tetragonal Pt7CuBi2Sb2 in No. 139
functional: r²SCAN
remark: metallic, and in good metals electrons carry most of the heat
bulk over shear modulus: 3.12
longitudinal sound speed: 3.60 km/s
transverse sound speed: 1.71 km/s
mean sound speed: 1.92 km/s
Debye temperature: 208 K
minimum lattice thermal conductivity: 0.52 W/(m K)

ZnSc4Se3 in Cmmm
functional: r²SCAN
remark: metallic, and in good metals electrons carry most of the heat
bulk over shear modulus: 1.74
longitudinal sound speed: 5.37 km/s
transverse sound speed: 3.06 km/s
mean sound speed: 3.40 km/s
Debye temperature: 371 K
minimum lattice thermal conductivity: 0.86 W/(m K)

monoclinic Sc2Ga3Si2 in No. 12
functional: r²SCAN
remark: metallic, and in good metals electrons carry most of the heat
bulk over shear modulus: 1.45
longitudinal sound speed: 5.99 km/s
transverse sound speed: 3.59 km/s
mean sound speed: 3.97 km/s
Debye temperature: 460 K
minimum lattice thermal conductivity: 1.1 W/(m K)

tetragonal Ca5Pd2Ga in No. 140
functional: r²SCAN
remark: metallic, and in good metals electrons carry most of the heat
bulk over shear modulus: 1.95
longitudinal sound speed: 4.20 km/s
transverse sound speed: 2.32 km/s
mean sound speed: 2.58 km/s
Debye temperature: 256 K
minimum lattice thermal conductivity: 0.54 W/(m K)

cubic MnRhTe in No. 216
functional: r²SCAN
remark: metallic, and in good metals electrons carry most of the heat
bulk over shear modulus: 3.83
longitudinal sound speed: 4.34 km/s
transverse sound speed: 1.91 km/s
mean sound speed: 2.16 km/s
Debye temperature: 239 K
minimum lattice thermal conductivity: 0.63 W/(m K)

tetragonal YNb2Ga2 in No. 139
functional: r²SCAN
remark: metallic, and in good metals electrons carry most of the heat
bulk over shear modulus: 3.98
longitudinal sound speed: 4.68 km/s
transverse sound speed: 2.03 km/s
mean sound speed: 2.30 km/s
Debye temperature: 253 K
minimum lattice thermal conductivity: 0.67 W/(m K)

triclinic Sr2ZnNi2(PO4)4 in No. 1
functional: r2SCAN+U
bulk over shear modulus: 2.03
longitudinal sound speed: 5.46 km/s
transverse sound speed: 2.98 km/s
mean sound speed: 3.32 km/s
Debye temperature: 431 K
minimum lattice thermal conductivity: 1.2 W/(m K)

orthorhombic SrMg2Al in No. 63
functional: r²SCAN
remark: metallic, and in good metals electrons carry most of the heat
bulk over shear modulus: 1.40
longitudinal sound speed: 5.12 km/s
transverse sound speed: 3.10 km/s
mean sound speed: 3.42 km/s
Debye temperature: 338 K
minimum lattice thermal conductivity: 0.69 W/(m K)